ZnO(000-1) covered by AuCu3
functional: r²SCAN with HSE06 band edges
remark: this method failed its lab check
Schottky barrier to the conduction band: 0.45 eV
Schottky barrier to the valence band: 2.05 eV

TiCa2O4 (Pnma, #62), point defect O_i, at the chemical potential limit most favorable to the defect
functional: r²SCAN with HSE06 band edges
defect formation energy ΔH_D,q (q = +1, E_F = E_V): 1.40 eV
defect formation energy ΔH_D,q (q = 0, E_F = E_V): 2.26 eV
defect formation energy ΔH_D,q (q = -1, E_F = E_V): 4.67 eV
defect formation energy ΔH_D,q (q = -2, E_F = E_V): 7.61 eV

Al3NiY2 (P6_3/mmc, #194)
functional: DFT (r2SCAN)
plasma frequency: 3.39 eV
root-mean-square Fermi velocity: 3.35 ×10⁵ m/s
electrical resistivity times electron MFP: 15.2 ×10⁻¹⁶ Ω m²
minimum plasma frequency: 3.12 eV
maximum plasma energy ħω_p: 3.89 eV
product of bulk resistivity and mean free path (ρ_0λ) along the optimal axis: 11.4 ×10⁻¹⁶ Ω m²

CoAgF6 (P-1, #2)
functional: r²SCAN+U+rVV10
single-crystal elastic constant C45: -1.3 GPa
single-crystal elastic constant C46: 9.2 GPa
single-crystal elastic constant C56: 18.6 GPa

ZnSe(110) covered by V
functional: r²SCAN with HSE06 band edges
remark: this method failed a lab check: a barrier's change between two contacts on one III–V crystal; this method failed a lab check: a barrier's change between two nitrides or other such compounds on Si or Ge
Schottky barrier to the conduction band: 0.50 eV
Schottky barrier to the valence band: 1.79 eV

PtWZr6 (I4/mmm, #139), under an applied pressure of 4.5 GPa
functional: DFT (PBEsol)
theoretical band gap E_g: 0.00 eV

MoW6V (P4/mmm, #123)
functional: DFT (r2SCAN)
mean atoms-in-molecules (AIM) charge on V: 0.89 e
mean atoms-in-molecules (AIM) charge on W: -0.17 e
mean atoms-in-molecules (AIM) charge on Mo: 0.16 e

MgAg5SbO6 (P-31c, #163), temp. 600 K
functional: DFT (r2SCAN)
median heat-carrier MFP: 3.2 nm
median heat-carrier speed: 1.7 km s⁻¹
median lifetime of the phonons responsible for heat conduction: 1.8 ps